Formula & Space group & Functional & Entropy S at T = 298.15 K [J/(mol K)] & measured \\
\hline
PtO & P42/mmc & GGA-PBEsol & 43.90 & - \\
ordered Ba0.5Sr0.5AgP & P-3m1, trigonal & r²SCAN & 117.63 & - \\
KLiS & P4/nmm, tetragonal & GGA-PBEsol & 86.82 & - \\
AuCoO2 & R-3m, rhombohedral & PET-OMAD-S (machine-learned potential) & 76.60 & - \\
cinnabar (HgS) & P3221 & GGA-PBEsol & 86.40 & standard entropy 82.4 J/(mol K) (red, 298 K) \\
CaAg2S2 & P-3m1, trigonal & r²SCAN & 193.35 & - \\
MgCuP & P4/nmm, tetragonal & PET-OMAD-S (machine-learned potential) & 89.73 & - \\
MnFe & P-6m2, hexagonal & r²SCAN & 49.70 & - \\
VCr2 & I4/mmm, tetragonal & PET-OMAD-S (machine-learned potential) & 70.05 & - \\
Sc2InYN4 & P4mm, tetragonal & GGA-PBEsol & 157.12 & - \\
RbTlO2 & R-3m, rhombohedral & GGA-PBEsol & 125.36 & - \\
MgSi2 & R-3m, rhombohedral & GGA-PBEsol & 78.00 & - \\
ScSe & P-6m2 & PET-OMAD-S (machine-learned potential) & 61.66 & - \\
Zr2CO & R-3m, rhombohedral & GGA-PBEsol & 79.68 & - \\
CaMgSn & P4/nmm & r²SCAN & 107.07 & - \\
LuInN2 & I41/amd, tetragonal & r²SCAN & 96.84 & - \\
ordered Ga0.5In0.5S & R3m, rhombohedral & GGA-PBEsol & 76.28 & - \\
Sc2AsSe & P4/mmm, tetragonal & r²SCAN & 124.08 & - \\
anti-CdI2-type Ti2O & P-3m1, trigonal & r²SCAN & 57.18 & - \\
AuCd & R-3m, rhombohedral & GGA-PBEsol & 98.92 & AuCd (phase not stated): standard entropy 23.9 cal/(mol K) (298.15 K) \\
WC-type NbN & - & r²SCAN & 28.22 & NbN (phase not stated): standard entropy 8.25 cal/(mol K) (298 K) \\
CrAl5 & P6322, hexagonal & GGA-PBEsol & 134.28 & - \\
Al3PAsSb & P3m1, trigonal & r²SCAN & 159.30 & - \\
LuTlS2 & R-3m, rhombohedral & PET-OMAD-S (machine-learned potential) & 179.32 & - \\